* Ba3Sr3As4P2 [P-62m]: MACE-MPA-0 (machine-learned potential) unit cell volume (12 atoms) 394.5 Å³
* ScOF [Pmmn]: SevenNet-0+D3(BJ) (machine-learned potential) unit cell volume (Z = 2) 71.77 Å³
* Ga5AlSb6 [P3m1]: optB88-vdW unit cell volume (Z = 1) 366.8 Å³
* Ga3InAs4 [P3m1]: PET-MAD-S 1.6+D3(BJ) (machine-learned potential) unit cell volume 190.8 Å³, number of formula units Z 1, volume per atom 23.85 Å³
* CrRuTe3 [Pm]: r²SCAN+rVV10 unit cell volume (Z = 16) 1870 Å³
* CsNaSe [P4/nmm]: DFT (PBEsol) unit cell volume 195.6 Å³, number of atoms in the cell 6
* Heusler CuAuZn2 [Fm-3m]: r2SCAN meta-GGA unit cell volume (16 atoms) 226.4 Å³
* PbBi2S4 [Pnma]: r²SCAN+D4 unit cell volume 709.5 Å³, number of formula units Z 4
* TiVC2 [P63/mmc]: r2SCAN meta-GGA unit cell volume (Z = 2) 75.81 Å³, volume per atom 9.476 Å³
* CaC2 [I4/mmm]: r2SCAN meta-GGA unit cell volume (Z = 2) 95.58 Å³
* anti-PbO-type CoSe: r2SCAN meta-GGA unit cell volume 79.68 Å³, number of formula units Z 2
* NiOsIr2 [I-4m2]: r2SCAN meta-GGA unit cell volume 106.9 Å³, number of formula units Z 2, volume per atom 13.36 Å³
* ordered Ac2Te0.5Se0.5S2 [Pmma]: r²SCAN+rVV10 unit cell volume (20 atoms) 648.4 Å³
* Sr2Ga3Al5 [P2]: DFT (PBEsol) unit cell volume 213.7 Å³, number of formula units Z 1
* SnSiO3 [Cm]: SevenNet-l3i5+D3(BJ) (machine-learned potential) unit cell volume (Z = 4) 253.6 Å³, volume per atom 12.68 Å³
* cubic BAs [F-43m]: DFT (PBE) unit cell volume (Z = 4) 111.2 Å³
* Y3ScO6 [R-3]: r2SCAN meta-GGA unit cell volume (hexagonal axes, 60 atoms) 846.0 Å³, volume per atom 14.10 Å³
* Ge2SbTe2I3 [R3m]: r²SCAN+rVV10 unit cell volume (hexagonal axes) 804.7 Å³, number of atoms in the cell 24, volume per atom 33.53 Å³
* La2Pb2S3OCl2 [Pm]: r2SCAN meta-GGA unit cell volume (10 atoms) 305.5 Å³
* ordered InSi0.5Ge0.5O3 [P31m]: MACE-MPA-0 (machine-learned potential) unit cell volume (10 atoms) 147.2 Å³, volume per atom 14.72 Å³
* MgBeGe2As4 [I-4]: DFT (PBEsol) unit cell volume (16 atoms) 352.4 Å³
* MnNiCu2Al2 [P4/mmm]: r2SCAN meta-GGA unit cell volume 75.48 Å³, number of atoms in the cell 6, volume per atom 12.58 Å³
* HfZr2Se6 [R-3]: PBE+D3(BJ) unit cell volume (hexagonal axes, 27 atoms) 656.0 Å³
* SrPb3 [Pm-3m]: DFT (PBE) unit cell volume 129.1 Å³, number of formula units Z 1
* TiWC [P3m1]: DFT (PBEsol) unit cell volume (Z = 1) 36.94 Å³
* Ca8Al2Bi [Immm]: r2SCAN meta-GGA unit cell volume (22 atoms) 706.6 Å³
* Ta4NbP5 [P-6m2]: r2SCAN meta-GGA unit cell volume (10 atoms) 158.4 Å³
* PtPd2NiGe4 [Pm]: DFT (PBE) unit cell volume 129.5 Å³, number of formula units Z 1, volume per atom 16.19 Å³
* hexagonal WC [P-6m2]: HISS unit cell volume 20.34 Å³, number of formula units Z 1
* CaMgGe [P4/nmm]: r2SCAN meta-GGA unit cell volume (6 atoms) 141.5 Å³
* CsErZnTe3 [Cmcm]: r2SCAN meta-GGA unit cell volume 872.6 Å³, number of atoms in the cell 24
* Ti5Te4 [I4/m]: DFT (PBEsol) unit cell volume 415.9 Å³, number of formula units Z 2